1. LiCaSn (P63/mmc): PBEsol volume of the unit cell 154.6 Å³, number of atoms in the cell 6
2. orthorhombic AsGaIn2Sb2 (Imm2): PBE conventional cell volume 383.0 Å³, number of atoms in the cell 12
3. C3H7NO4 (Pna21): r2SCAN+rVV10 cell volume V (60 atoms) 518.4 Å³
4. triclinic As2CdO7Ra (P-1): r2SCAN unit cell volume (22 atoms) 334.2 Å³, volume per atom 15.19 Å³
5. monoclinic BiNbO4 (P21): r2SCAN unit cell volume (12 atoms) 210.2 Å³, volume per atom 17.52 Å³
6. monoclinic MgSSeZn (Cc): r2SCAN unit cell volume 363.6 Å³, number of formula units Z 4
7. monoclinic AgCuGeTe3 (P21/m): r2SCAN+rVV10 unit cell volume (Z = 2) 294.5 Å³
8. rhombohedral As3Ga7Sb4 (R3m): PET-OMAD-S (machine-learned potential) unit cell volume (hexagonal axes, 42 atoms) 1092 Å³
9. orthorhombic B3N2P (Imm2): PBEsol unit cell volume (Z = 2) 91.74 Å³
10. hexagonal Pd2SbSc (P63/mmc): r2SCAN+SOC volume of the unit cell 148.9 Å³, number of formula units Z 2
11. tetragonal Mo2N2NbSi (P4mm): PBEsol volume of the conventional unit cell 71.91 Å³, number of formula units Z 1, volume per atom 11.99 Å³
12. Hg2TeS (P4/mmm): r2SCAN unit-cell volume (4 atoms) 99.89 Å³, volume per atom 24.97 Å³